Computed values

brannerite-type ZnV2O6 (space group C2/m), interstitial V; DD-RSH-CAM (remark: further charges may be stable); (+5/+4) defect level above the top of the valence band 1.51 eV; (+5/+4) defect level below the bottom of the conduction band 3.36 eV; (+4/+3) defect level above the top of the valence band 1.61 eV; (+4/+3) defect level below the bottom of the conduction band 3.25 eV; (+3/+2) defect level above the top of the valence band 1.69 eV; (+3/+2) defect level below the bottom of the conduction band 3.18 eV
thallium europium silver telluride (TlEu₆Ag₃Te₁₄) (space group P6₃/mcm, No. 193), (112̄0) surface; r2SCAN+rVV10; electron work function 4.84 eV
intermetallic BaRhCd (013) (space group Pnma, No. 62); DFT (r2SCAN); surface energy 0.65 J m⁻²
ordered ZnTe₀.₅Se₀.₅ (space group I4̄2d, No. 122); DFT (r2SCAN); ΔH_f -0.69 eV atom⁻¹